Simulation summary

At the r²SCAN level, Cu<sub>3</sub>Ag<sub>2</sub>Au<sub>4</sub> (space group C2/m) shows a nearest-neighbour Cu–Cu distance of 2.55 Å, a distance between the nearest copper and gold atoms of 2.67 Å and a distance between the nearest copper and silver atoms of 2.74 Å.